First-principles data

With r2SCAN+rVV10 with HSE06 band edges, we obtain for Vac_P in ordered InAs0.5P0.5 (space group P-4m2) (remark: further charges may be stable) an E(1+/1-) - E_VBM of 0.71 eV and an E_CBM - E(1+/1-) of 0.18 eV.
Calculations on Vac_P in palladium phosphide sulfide (PdPS) (space group Pbcn) (in the growth that favours it most) with r2SCAN+rVV10 with HSE06 band edges yield an E_f(q = 0, E_F = E_VBM) of 1.91 eV.